TlSr2PuBr8 (P2/m, #10) by HSE -> computed electronic band gap 2.86 eV
Rb3Zr2I7 (P2/m, #10) by r2SCAN+rVV10 -> magnetization M 0.00 Bohr magnetons per atom
KLaS2 (R-3m) by r2SCAN+rVV10 -> ΔE_hull 0.0 meV per atom, E_coh 5.03 eV atom⁻¹, crystal density 3.51 g/cm³
CsHgNO3Cl2 (P63/mmc, #194), -0.5% biaxial strain in the (10-10) plane by HSE -> V/N 23.7 Å3/atom
1T-VS2 (P-3m1), +3.38% shear strain between [11-20] and [0001] by HSE06+D3(BJ) -> lowest optical phonon frequency at Γ (imaginary shown as negative) 204.4 cm⁻¹
CaFe2As2 (I4/mmm, #139) by r²SCAN (remark: without LO-TO splitting) -> highest Γ-point phonon frequency 280 cm⁻¹
Cs3Sb2I6Br3 (P-3m1, #164), Sb-121 Mossbauer data by r2SCAN+rVV10 -> isomer shift at Sb nuclei (InSb standard) -7.94 mm/s, electric quadrupole interaction parameter eQV_zz for antimony 1.53 mm/s, electric field gradient V_zz at Sb -3.50 ×10²¹ V/m², (V_xx − V_yy)/V_zz at the Sb site 0.00
LaMg15 (P-6m2) by r²SCAN -> mean atoms-in-molecules (AIM) charge on La -1.89 e, mean atoms-in-molecules (AIM) charge on Mg 0.13 e